Calculated properties

The 3d core orbital of lanthanum in La$_3$YO$_6$ in #206 (reference: fcc lanthanum, in space group 225) was studied in DFT-r2SCAN, where its initial-state shift equals -3.89 eV.